{"formula": "hexagonal O2 Sn1", "sg": "P63/mmc", "xc": "GGA-PBEsol", "unit cell volume (Z = 4) [Å³]": 347.8}
{"formula": "tetragonal Ir1 Pd1 Ti4", "sg": "P4/mmm", "xc": "GGA-PBEsol", "unit cell volume (Z = 1) [Å³]": 91.31}